{"formula": "inverse perovskite barium lithium fluoride", "xc": "r2SCAN+rVV10", "total spin moment per formula unit [μB]": 0.00}
{"formula": "melilite-type V2CoK2O7", "xc": "r2SCAN+U", "remark": "the magnetic order is undecided", "total spin moment per formula unit [μB]": 3.0}
{"formula": "cubic NiO (nickelous oxide)", "sg": "No. 216", "xc": "DFT-PBE", "remark": "another spin order may be lower", "total spin moment per formula unit [μB]": 1.99}
{"formula": "V2Pd5", "sg": "C2/c", "xc": "DFT-r2SCAN", "remark": "another spin order may be lower", "total spin moment per formula unit [μB]": 3.16}
{"formula": "FePd7", "sg": "Fm-3m", "xc": "TM", "total spin moment per formula unit [μB]": 5.52}
{"formula": "tetragonal Ni4ErP2", "sg": "No. 136", "xc": "DFT-r2SCAN", "remark": "4f moments left out", "total spin moment per formula unit [μB]": 0.00}
{"formula": "AlSiP", "sg": "Imm2", "xc": "DFT-HSE06", "total spin moment per formula unit [μB]": 0.00}
{"formula": "monoclinic In2ScLa6", "sg": "No. 12", "xc": "DFT-r2SCAN", "total spin moment per formula unit [μB]": 0.00}
{"formula": "rhombohedral KMoB2O6", "sg": "No. 148", "xc": "r2SCAN+U", "total spin moment per formula unit [μB]": 0.00}
{"formula": "tetragonal PtZr2", "sg": "No. 140", "xc": "DFT-r2SCAN", "total spin moment per formula unit [μB]": 0.00}
{"formula": "triclinic BaNiP2O7 (barium nickel diphosphate)", "sg": "No. 2", "xc": "DFT-r2SCAN", "remark": "other calculations of this phase find no net moment", "total spin moment per formula unit [μB]": 2.00}
{"formula": "rhombohedral Fe8Zr3Hf", "sg": "No. 160", "xc": "DFT-r2SCAN", "total spin moment per formula unit [μB]": 14.36}